PET-OMAD-S (machine-learned potential) run on Cu2 Hf3 Ru1 (#123) finished: volume of the unit cell = 98.87 Å³, number of formula units Z = 1
r²SCAN run on Mn3 Ru1 Si4 Y2 (#21) finished: volume of the unit cell = 322.2 Å³, number of formula units Z = 2
r²SCAN run on In1 Na1 Sb1 (#1) finished: volume of the unit cell (6 atoms) = 186.1 Å³, volume per atom = 31.02 Å³
HSE run on Cd1 Mg4 Te5 (#160) finished: volume of the unit cell (hexagonal axes) = 1020 Å³, number of formula units Z = 3
LDA run on niobium monoarsenide (#109) finished: volume of the unit cell = 134.7 Å³, number of atoms in the cell = 8, volume per atom = 16.84 Å³
rMS-RPBEl run on Ba2Y2Si2O (I4/mmm) finished: volume of the unit cell = 391.5 Å³, number of formula units Z = 2
r²SCAN run on barium chlorite (#5) finished: volume of the unit cell (Z = 2) = 258.9 Å³
MACE-MPA-0 (machine-learned potential) run on C6 Ca2 Mg1 N6 O6 (#148) finished: volume of the unit cell (hexagonal axes, Z = 3) = 652.9 Å³
r2SCAN+rVV10 run on Ge1 Nb2 O7 (#14) finished: volume of the unit cell = 881.6 Å³, number of formula units Z = 8, volume per atom = 11.02 Å³
rev-vdW-DF2 run on Ge2 Sc2 Te5 (#164) finished: volume of the unit cell = 256.7 Å³, number of atoms in the cell = 9
r2SCAN+rVV10 run on Br4 In2 K1 Na1 (#10) finished: volume of the unit cell = 263.6 Å³, number of atoms in the cell = 8
r2SCAN+U run on Mn2Si2O7 (Cmcm) finished: volume of the unit cell (44 atoms) = 532.0 Å³
GFN1-xTB (tight binding) run on Nb1 S1 Se3 W1 (#8) finished: volume of the unit cell (Z = 4) = 417.9 Å³, volume per atom = 17.41 Å³
r²SCAN run on O8 Rb3 Sc1 V2 (#164) finished: volume of the unit cell = 230.0 Å³, number of formula units Z = 1, volume per atom = 16.43 Å³
r²SCAN run on Al1 Cu1 Ni2 (#156) finished: volume of the unit cell = 135.6 Å³, number of formula units Z = 3
r²SCAN run on C3 Nb1 Ta1 V1 (#156) finished: volume of the unit cell (Z = 1) = 62.93 Å³